Simulation summary

* As2Se3 (space group Pnma), (101) slab, top layer Se, then Se: r2SCAN+rVV10 offset of occupied surface levels above the VB edge 0.14 eV, half the trace of the surface stress tensor (tensile positive) 0.3 N/m
* manganese uranium chloride (MnUCl6) (space group P-31c): r2SCAN+U+rVV10 E_hull 40 meV per atom, density 3.80 g/cm^3, SOC-corrected formation energy -1.873 eV/atom
* In2Al2PSb3 (space group P3m1), at the lattice parameters of In2Ga2PSb3: r²SCAN lowest optical-branch frequency at the BZ center (negative for an imaginary mode) 33.45 cm⁻¹
* K3Pb2PaS6 (space group C2/m): r2SCAN+rVV10 EFG V_zz (Pb) 0.45 ×10²¹ V/m², (V_xx − V_yy)/V_zz at the Pb site 0.86, EFG V_zz (Pa) 8.63 ×10²¹ V/m², (V_xx − V_yy)/V_zz at the Pa site 0.03
* barium lanthanum gallium oxide (BaLaGaO4) (space group P212121): r²SCAN Fröhlich α (electrons) 2.78, polaron binding energy E_pol (electron) 152 meV, electron polaron effective mass 1.2 mₑ, mean polar LO phonon energy 53 meV
* In2VAsSe6 (space group Pm): r2SCAN+rVV10 (remark: the magnetic order is undecided) maximum on-site magnetic moment 1.83 Bohr magnetons, saturation magnetisation μ_0M_s 0.08 T, magnitude of the spin polarization at the Fermi level 56 %, FM stabilisation energy against the most favourable competing order 0.0 meV per magnetic atom
* intermetallic Ca2Mg3Ni2 (space group C2/m): r²SCAN C46 1.6 GPa
* C3H12NNaO8P2 (space group P-1), electrons: r2SCAN+SOC thermoelectric power at 300 K and a carrier density of 1e+18 cm⁻³ -545 μV/K, thermoelectric power at 300 K and a carrier density of 1e+19 cm⁻³ -348 μV/K, thermoelectric power at 300 K and a carrier density of 1e+20 cm⁻³ -161 μV/K, thermoelectric power at 300 K and a carrier density of 1e+21 cm⁻³ -26 μV/K